DFT results

r²SCAN predicts that rocksalt calcium oxide (space group Fm-3m) has a mean linear CTE at room temperature of 11.6 ppm/°C, an average linear thermal expansion coefficient between 300 and 1000 K of 13.0 ppm/°C, a fully quasi-harmonic thermal expansion coefficient at room temperature of 12.2 ppm/°C, an average Gruneisen parameter at room temperature of 1.57, a thermal pressure slope αV·KT at room temperature of 3.9 MPa/K and a ΔVZP/V_static of 0.83 % of volume. Experimentally, it has a linear thermal expansion coefficient of 13 10⁻⁶/K (mean value up to 1200 C) and a Grüneisen parameter of 1.27.
r2SCAN with HSE06 band edges gives a vacant Sr site in beta-strontium imide (at the defect's most favorable μ limit) a formation energy with the Fermi level at midgap of 2.27 eV.
r²SCAN gives the Ag-Au-In compound Ag5Au6In (space group Immm) a 5p-projected electron count per In site in the occupied bands of 2.5 and an In 5p-band center vs. EF (occupied states) of -4.09 eV.
r²SCAN predicts that the Y-Ta-Ru compound Y5TaRu6 (space group Immm) has a ħω_p of 5.28 eV, an rms band velocity at the Fermi level of 6.35 ×10⁵ m/s, a λ × ρ0 of 11.7 ×10⁻¹⁶ Ω m², a lowest plasma frequency ωp of 4.88 eV, a largest principal plasma frequency of 5.81 eV and a resistivity × MFP along the best axis of 9.82 ×10⁻¹⁶ Ω m².
SOGGA11-X gives Ba2InO3Br (space group P4/nmm) (+2% (001) biaxial strain) a computed direct band gap of 5.503 eV.
r²SCAN predicts that sodium chromium neptunium sulfide (Na2Cr2NpS6) (space group C2/m) has a cohesive energy (E_coh) of 4.26 eV/atom and a mass density of 4.15 g cm⁻³.
HSE predicts that a pair made of Sn incorporated on the Si sublattice and Ge incorporated on the Si sublattice in quartz (silica) (space group P3_221) has a pairing energy (energy released on pairing) for Ge_{Si}^× + Sn_{Si}^× -> (Ge_{Si}–Sn_{Si})^× of -0.02 eV and a pairing energy (energy released on pairing) for Ge_{Si}^× + Sn_{Si}′ -> (Ge_{Si}–Sn_{Si})′ of 0.12 eV.
r2SCAN+D4 predicts that ikunolite (Bi4S3) (space group R-3m) has a B0 of 32 GPa.
r2SCAN+rVV10 predicts that Cs3Sc8Zr4O8N8 (space group R-3m) has a mass density of 5.18 g cm⁻³, a decomposition energy (negative if stable) of 34 meV atom⁻¹, a cohesive energy (E_coh) of 6.57 eV/atom and an electronic density of states at the Fermi level N(EF) of 0.13 per eV per atom.
r2SCAN+rVV10 with HSE06 band edges predicts that a hexagonal NbN(10-10) contact to tetragonal SnF4(001) (remark: this method failed a lab check: a barrier's change between two metals on one substrate) has an n-type Schottky barrier of 0.05 eV and a p-type Schottky barrier of 5.50 eV.
HSE06 + SOC predicts that electrons in LaAgO3 (space group Pbcm) has a Seebeck coefficient α for a doping density of 1e+18/cm³ at 600 K of -774 μV K⁻¹, a Seebeck coefficient α for a doping density of 1e+19/cm³ at 600 K of -576 μV K⁻¹, a Seebeck coefficient α for a doping density of 1e+20/cm³ at 600 K of -378 μV K⁻¹ and a Seebeck coefficient α for a doping density of 1e+21/cm³ at 600 K of -189 μV K⁻¹.
HSE gives Na3Ca2SbO6 (space group Fddd) a computed band gap Eg of 4.6 eV.
r²SCAN predicts that the Zr-Ag-Ga compound Zr2AgGa2 (space group C2/m) has an ε2 at 3 eV excluding the intraband (Drude) term of 12 and an ε2 at 5 eV excluding the intraband (Drude) term of 10.
PET-OMat-S (machine-learned potential) predicts that the (110) facet of rubidium silver rhodium chloride (Rb2AgRhCl6) (space group Fm-3m) (14.0-Å-thick slab) has a surface formation energy of 0.2 J/m2.
r²SCAN predicts that Rb2SbF5 (rubidium pentafluoroantimonate) (space group Cmcm) has a Froehlich coupling parameter of the electron polaron of 6.42, a valence-band Fröhlich constant of 20.7 and a mean longitudinal optical phonon energy of 33 meV.
r²SCAN gives the La-Zn-Sn compound La2ZnSn (space group P4/mmm) a ħω_p of 2.90 eV, an rms band velocity at the Fermi level of 3.92 ×10⁵ m/s, a λ × ρ0 of 25.0 ×10⁻¹⁶ Ω m², a lowest plasma frequency ωp of 2.84 eV, a largest principal plasma frequency of 3.02 eV and a resistivity × MFP along the best axis of 24.7 ×10⁻¹⁶ Ω m².
PET-OMAD-S (machine-learned potential) predicts that Ba4BiTe2I (space group I4/mmm) has an enthalpy of formation of -1.6 eV/atom.
r²SCAN predicts that the (100) facet of Cs2RuO2Cl4 (space group I4/mmm) (14.5-Å-thick slab) has a CBM depth below vacuum of 5.2 eV.
GGA-PBEsol predicts that the (110) facet of scandium hafnium phosphide (ScHfP2) (space group I4_1/amd) (7.4-Å-thick slab) has a computed band gap Eg of 0.0 eV.
r2SCAN+rVV10 gives vacancy-ordered double perovskite cesium hexachlorotitanate a vibrational free energy at 50 K of 27 meV atom⁻¹, a vibrational free energy at 100 K of 21 meV atom⁻¹, a vibrational free energy at 200 K of -4 meV atom⁻¹, a vibrational free energy at 298 K of -39 meV atom⁻¹, a vibrational free energy at 600 K of -191 meV atom⁻¹ and a vibrational free energy at 1000 K of -452 meV atom⁻¹.
r2SCAN+rVV10 predicts that RbNaZrBr6 (space group P-31c) has a modulus of the sodium nuclear quadrupole coupling e²Qq/h of 0.352 MHz, a highest-frequency Na NQR line of 0.176 MHz, a principal component of the electric field gradient at the zirconium site of -0.86 ×10²¹ V/m², an EFG asymmetry parameter η at the Zr site of 0.00, a modulus of the zirconium nuclear quadrupole coupling e²Qq/h of 3.68 MHz and a highest-frequency Zr NQR line of 1.10 MHz.
GGA-PBEsol predicts that AlBAs2 (space group P-4m2) (-1% (001) biaxial strain) has a strain energy per atom of 1.998 meV atom⁻¹ and a ⟨σ∥⟩ (tension positive) of -1.785 GPa.
HSE gives Cs4SrPu3O12 (space group Im-3m) a computed band gap Eg of 1.9 eV.
r²SCAN predicts that bismuth copper tin sulfide (BiCuSnS4) (space group Imma) has an averaged Bi self-IFC of 121 N/m, an averaged Cu self-IFC of 45 N/m, an averaged Sn self-IFC of 129 N/m and an averaged S self-IFC of 103 N/m.